DFT results

We ran r2SCAN meta-GGA on intermetallic MoFeNi6 (#123) and found that its reflectance (450 nm) is 65 %, its reflectance (550 nm) is 67 %, its reflectance (633 nm) is 69 % and its reflectance (650 nm) is 69 %.
When intermetallic MgTa2Pt9 (#123) is calculated with r2SCAN meta-GGA, the reflectance (450 nm) is 63 %, the reflectance (550 nm) is 57 %, the reflectance (633 nm) is 58 % and the reflectance (650 nm) is 57 %.
We ran r2SCAN meta-GGA on intermetallic Sc4Ir5Ga (#123) and found that its reflectance (450 nm) is 38 %, its reflectance (550 nm) is 51 %, its reflectance (633 nm) is 54 % and its reflectance (650 nm) is 55 %.
We ran r2SCAN meta-GGA on intermetallic LaRuGa2 (#62) and found that its reflectance (450 nm) is 51 %, its reflectance (550 nm) is 51 %, its reflectance (633 nm) is 52 % and its reflectance (650 nm) is 52 %.
When the strontium uranium neptunium nitride Sr2UNpN6 (#12) is calculated with r2SCAN meta-GGA, the reflectance (450 nm) is 30 %, the reflectance (550 nm) is 36 %, the reflectance (633 nm) is 36 % and the reflectance (650 nm) is 35 %.
We ran r2SCAN meta-GGA on AgAu5Si (P4/mmm) and found that its reflectance (450 nm) is 53 %, its reflectance (550 nm) is 74 %, its reflectance (633 nm) is 79 % and its reflectance (650 nm) is 80 %.
When tetragonal indium(II) telluride is calculated with r2SCAN+rVV10, the reflectance (450 nm) is 52 %, the reflectance (550 nm) is 46 %, the reflectance (633 nm) is 42 % and the reflectance (650 nm) is 41 %.
When Sr2Au4In3Ga (P-4m2) is calculated with r2SCAN meta-GGA, the reflectance (450 nm) is 65 %, the reflectance (550 nm) is 71 %, the reflectance (633 nm) is 73 % and the reflectance (650 nm) is 73 %.
When intermetallic La2NiPd3Ga4 (#115) is calculated with r2SCAN meta-GGA, the reflectance (450 nm) is 49 %, the reflectance (550 nm) is 56 %, the reflectance (633 nm) is 63 % and the reflectance (650 nm) is 63 %.
We ran r2SCAN meta-GGA on LaMgAg (P-62m) and found that its reflectance (450 nm) is 55 %, its reflectance (550 nm) is 61 %, its reflectance (633 nm) is 64 % and its reflectance (650 nm) is 65 %.
We ran r2SCAN meta-GGA on Zr3Ga (Pm-3m) and found that its reflectance (450 nm) is 59 %, its reflectance (550 nm) is 56 %, its reflectance (633 nm) is 55 % and its reflectance (650 nm) is 56 %.
We ran r2SCAN meta-GGA on intermetallic VRhGa (#194) and found that its reflectance (450 nm) is 58 %, its reflectance (550 nm) is 61 %, its reflectance (633 nm) is 62 % and its reflectance (650 nm) is 62 %.
We ran r2SCAN meta-GGA on YRuAl11 (C2/m) and found that its reflectance (450 nm) is 67 %, its reflectance (550 nm) is 67 %, its reflectance (633 nm) is 69 % and its reflectance (650 nm) is 70 %.
We ran r2SCAN meta-GGA on ScMg2Zr (P4mm) and found that its reflectance (450 nm) is 63 %, its reflectance (550 nm) is 63 %, its reflectance (633 nm) is 61 % and its reflectance (650 nm) is 62 %.
We ran r2SCAN meta-GGA on the rhodium indium silicide Rh2InSi (#123) and found that its reflectance (450 nm) is 46 %, its reflectance (550 nm) is 49 %, its reflectance (633 nm) is 46 % and its reflectance (650 nm) is 46 %.
When the barium lanthanum selenide BaLa3Se4 (#65) is calculated with r2SCAN+rVV10, the reflectance (450 nm) is 6 %, the reflectance (550 nm) is 21 %, the reflectance (633 nm) is 23 % and the reflectance (650 nm) is 23 %.
When Pu3PbH (Pm-3m) is calculated with r2SCAN meta-GGA, the reflectance (450 nm) is 45 %, the reflectance (550 nm) is 52 %, the reflectance (633 nm) is 54 % and the reflectance (650 nm) is 54 %.
We ran r2SCAN meta-GGA on niobium tin carbide MAX phase and found that its reflectance (450 nm) is 47 %, its reflectance (550 nm) is 44 %, its reflectance (633 nm) is 51 % and its reflectance (650 nm) is 53 %.
We ran r2SCAN meta-GGA on intermetallic MnNiCu2 (#119) and found that its reflectance (450 nm) is 53 %, its reflectance (550 nm) is 57 %, its reflectance (633 nm) is 55 % and its reflectance (650 nm) is 56 %.
We ran r2SCAN+rVV10 on As2 Sb1 Sr4 (#122) and found that its reflectance (450 nm) is 38 %, its reflectance (550 nm) is 25 %, its reflectance (633 nm) is 18 % and its reflectance (650 nm) is 17 %.
We ran r2SCAN meta-GGA on Sr3Cu2Ga9 (Immm) and found that its reflectance (450 nm) is 62 %, its reflectance (550 nm) is 61 %, its reflectance (633 nm) is 61 % and its reflectance (650 nm) is 61 %.
When cupric telluride (#164) is calculated with r2SCAN+rVV10, the reflectance (450 nm) is 29 %, the reflectance (550 nm) is 44 %, the reflectance (633 nm) is 55 % and the reflectance (650 nm) is 58 %.
We ran r2SCAN meta-GGA on intermetallic Nb6Zn7 (#166) and found that its reflectance (450 nm) is 52 %, its reflectance (550 nm) is 58 %, its reflectance (633 nm) is 57 % and its reflectance (650 nm) is 57 %.
We ran r2SCAN meta-GGA on intermetallic ZrMnAl5 (#123) and found that its reflectance (450 nm) is 48 %, its reflectance (550 nm) is 52 %, its reflectance (633 nm) is 57 % and its reflectance (650 nm) is 58 %.